First-principles data

SevenNet-l3i5 (machine-learned potential) predicts that ScZnInO₄ (R3m) has a unit cell volume (hexagonal axes, 21 atoms) of 274.9 Å³ and a volume per atom of 13.09 Å³. r2SCAN+rVV10 predicts that α-B₂O₃ (P3₁21) has a unit cell volume (Z = 3) of 132.7 Å³.